DFT results

crystal, space group, case, theory, 50% quantile of the κL-weighted phonon frequency distribution [cm^-1], 90% quantile of the κL-weighted phonon frequency distribution [cm^-1]
HfSe2, R-3m, at 600 K, r2SCAN+rVV10, 35, 93
tetragonal Zr₂Pd₂InBi, "I4̄2d, No. 122", at 300 K, r2SCAN meta-GGA, 41, 98
MgRuO4, P2/c, at 300 K, r2SCAN meta-GGA, 88, 255
rhombohedral MnCrTi(PO₄)₃, "R3c, No. 161", at 600 K, r2SCAN+U, 58, 240
monoclinic Ba₃Ho₂Cu₂PtO₁₀, "C2/m, No. 12", at 300 K, r2SCAN meta-GGA, 48, 152
CaGeIrO6, P-31c, at 600 K, r2SCAN meta-GGA, 74, 148
Cu2GaAlTe4, I-42m, at 600 K, r2SCAN+rVV10, 34, 77
tetragonal CuGaSnSe₄, "I4̄, No. 82", at 300 K, r2SCAN+rVV10, 36, 62